Simulation summary

With r2SCAN, we obtain for Sr4CaMg2 (space group R-3m, No. 166) a L* of 83, an a* (CIELAB colour) of 1, a b* value of 9 and a chroma C* of 9.

Calculations on DyPoBr (space group Pmmn, No. 59) with HSE06 (remark: 4f levels left out) yield a computed Eg^dir of 1.68 eV, a computed Eg (with SOC) of 1.01 eV and a computed direct band gap with SOC of 1.25 eV.

Calculations on the CaCdO2 (011) surface (space group Pnma, No. 62) with r2SCAN (remark: perhaps lowered by a distortion) yield a γ_surf of 1.07 J/m2.

With r²SCAN+DMFT at 600 K, we obtain for SrMoO3 (space group C2/c, No. 15) (double counting: following, bands: r2scan, kelvin: 600) a magnetic-ion contribution to the states at the poorer edge of the DMFT gap (0 if there is no gap or a wide band sets it) of 0.00 %.

With r2SCAN, we obtain for Y2ZnGa5 (space group I4mm, No. 107) a principal EFG component Vzz at the Y site of 0.83 ×10²¹ V/m², an Y-site field-gradient asymmetry parameter of 0.18, a principal EFG component Vzz at the Zn site of 5.08 ×10²¹ V/m², a Zn-site field-gradient asymmetry parameter of 0.00, a magnitude of e²qQ/h at the Zn site of 15.0 MHz and a highest NQR transition frequency for Zn of 4.49 MHz.

With HSE06, we obtain for a K dopant on a C site in 4H-SiC (space group P6_3mc, No. 186) (on the 2b lattice site, (x, y, z) = (1/3, 2/3, 0.44)) (remark: further charges may be stable) a (-/2-) level relative to the valence band maximum of 2.81 eV and a (-/2-) level's depth below the conduction band minimum of 0.33 eV.

Calculations on a vanadium dopant on a Ga site in Ag2Ga2SeS3 (space group C2, No. 5) with r²SCAN with HSE06 band edges yield a ZPL of the conduction-band-to-defect transition (initial charge state +1) of 1.35 eV, a relaxation energy for electron capture in charge state +1 of 0.20 eV, an average phonon energy ⟨ħω⟩ for electron trapping at a defect of charge +1 of 36 meV, a Huang–Rhys factor (lower bound) for electron capture in the +1 charge state of 5.6, a classical ΔEb for nonradiative electron capture at charge +1 of 1.64 eV and a photoluminescence peak energy for radiative recombination of a conduction-band electron with the defect in charge state +1 of 1.15 eV.

Calculations on Ti2NAs (space group R3m, No. 160) with PBEsol yield a resistivity ρ at 300 K of 20.9 uOhm cm.

Calculations on NaLiB2C2 (space group P-6m2) (4 + 4 superlattice) with r2SCAN yield an E_form of -0.33 eV/atom.

Calculations on CaNi3SiGe3O12 (space group R-3, No. 148) with PBE0 yield a computed band gap Eg of 4.81 eV.

Calculations on BaCrSn2F8 (space group P-1, No. 2) with r²SCAN+U+rVV10 yield a bulk-to-shear modulus ratio of 2.08, a vl of 3.58 km/s, a transverse speed of sound of 1.94 km/s, a mean sound speed of 2.16 km/s, a Debye temperature θD of 259 K and a lower limit of lattice thermal conductivity of 0.67 W m⁻¹ K⁻¹.

With r²SCAN+rVV10 with HSE06 band edges, we obtain for a TiIr3(100)/gallium antimonide (100) Schottky contact (remark: this method failed a lab check: a barrier's change between two metals on one substrate) a Schottky barrier to the conduction band of 0.71 eV and a Schottky barrier to the valence band of -0.09 eV.